DFT results

Compound; Space group; Method; Result
K3BiNb2O9; P4mm; PET-OMAD-S (machine-learned potential); "unit cell volume 200.5 Å³; number of formula units Z 1"
Ca7Si16O39; R3, rhombohedral; DFT-PBEsol; "unit cell volume (hexagonal axes) 2911 Å³; number of formula units Z 3; volume per atom 15.65 Å³"
RbBe2AlF8; R-3m, rhombohedral; DFT-r2SCAN; unit cell volume (hexagonal axes, Z = 3) 512.3 Å³
K2WO3; Immm, orthorhombic; r2SCAN+rVV10; unit cell volume (Z = 2) 187.1 Å³
Ag(IO3)2; P21/c, monoclinic; HSE06+D3; unit cell volume (18 atoms) 316.1 Å³
BeZnSn2As4; I-4, tetragonal; DFT-r2SCAN; unit cell volume (16 atoms) 379.4 Å³
InTe; Immm; r2SCAN+rVV10; "unit cell volume 236.3 Å³; number of atoms in the cell 8"
PbGe2SiO8; Cmmm, orthorhombic; DFT-r2SCAN; unit cell volume (Z = 2) 241.6 Å³